Simulation summary

formula; space group; system; theory; result
CrTa₂SeS₅; #8; -; r²SCAN+rVV10; centre of gravity of the occupied S 3p states with respect to the Fermi energy -3.52 eV
Sr₃HgSnS₄F₄; #20; -; HSE06; calculated Eg 2.69 eV
CrMoO₃; #148; absolute temperature 300 K; r²SCAN+U; "frequency at 50% cumulative lattice thermal conductivity 79 cm^-1; frequency at 90% cumulative lattice thermal conductivity 165 cm^-1"
BaPtSb; P-6m2; -; BLYP; ΔHf -1.06 eV per atom
Li₈USe₆; #148; -; r2SCAN; "⟨q_Bader⟩(Li) 0.89 e; ⟨q_Bader⟩(U) 2.01 e; ⟨q_Bader⟩(Se) -1.52 e"
Y₃Rh₂In₃; #189; -; r2SCAN; "degree of elongation of the equilibrium particle shape 1; equilibrium crystal shape (ECS) flatness 1.04; proportion of the equilibrium particle surface occupied by the dominant facet type 47 %; weighted surface energy of the Wulff shape 1.123 J/m²; E_f of a 5 nm nanoparticle -0.566 eV per atom; equilibrium morphology sphericity 0.96"
Ta3Mo5; Immm; -; r2SCAN; "shear modulus μ 110 GPa; Young modulus 289 GPa; Poisson's ratio 0.31; crystal density 12.9 g/cm³; inverse volume compressibility 249 GPa; A^U 0.32"
VTaSiC₃; #156; -; RPA@r²SCAN; ΔHf 0.09 eV per atom